Q: What does r²SCAN give for Al4 Co3 (#139)?
A: The cell volume is 175.7 Å³ and the number of formula units Z is 2.